Formula	Symmetry	Case	Functional	Lowest zone-centre optic mode frequency (negative when imaginary) [cm⁻¹]
MoWGe4	Cmmm, no. 65	at a pressure of 3 GPa	PBEsol	126.2